| crystal | space group | theory | magnetization due to electron spin [T] |
|---|---|---|---|
| HfMn2Ge2 | I4/mmm | r2SCAN + SOC | 0.75 |
| cubic Cr3GaC | #221 | r2SCAN + SOC | 1.39 |
| orthorhombic Ti4Co3Cu | #47 | r2SCAN + SOC | 0.18 |
| CoNiPd | I4mm | r2SCAN + SOC | 0.95 |
| tetragonal Mo5CrGa2 | #115 | r2SCAN + SOC | 0.08 |
| tetragonal VCrNi14 | #123 | r2SCAN + SOC | 0.55 |
| Pd3Ag | Imm2 | r2SCAN + SOC | 0.13 |
| V2Ni | P42/mnm | r2SCAN + SOC | 0.11 |
| trigonal BaMnMoO6 | #149 | r2SCAN + SOC | 0.27 |
| YFeNiP2 | I-4m2 | r2SCAN + SOC | 0.30 |
| Hf4VFe5 | P4/mmm | r2SCAN + SOC | 0.19 |
| tetragonal Mn2NiPt9 | #123 | r2SCAN + SOC | 0.74 |
| TiFe2Al5 | I4/mmm | r2SCAN + SOC | 0.46 |
| tetragonal MnCuAl2 | #123 | r2SCAN + SOC | 0.63 |
| orthorhombic CaCo2In3 | #63 | r2SCAN + SOC | 0.30 |
| orthorhombic LaZrNi10 | #47 | r2SCAN + SOC | 0.24 |
| hexagonal VRu3 | #194 | r2SCAN + SOC | 0.06 |
| NaPbMoF6 | P-31c | r2SCAN + SOC | 0.24 |
| tetragonal VNiRhPd | #119 | r2SCAN + SOC | 0.05 |
| trigonal VMnFe | #156 | r2SCAN + SOC | 0.83 |
| tetragonal FeNi12Sb3 | #123 | r2SCAN + SOC | 0.37 |
| monoclinic CoPd4Pt | #12 | r2SCAN + SOC | 0.53 |
| YFe11Si | C2/m | r2SCAN + SOC | 1.88 |
| orthorhombic Ti2TaCo3 | #74 | r2SCAN + SOC | 0.52 |